CaPd4ZnAl2 (R-3m) was studied in r²SCAN, where its cell volume V (hexagonal axes, 24 atoms) equals 403.7 Å³.